CoB2O4F2 (Cm) / r2SCAN+rVV10 / unit cell volume 148.0 Å³ / number of formula units Z 2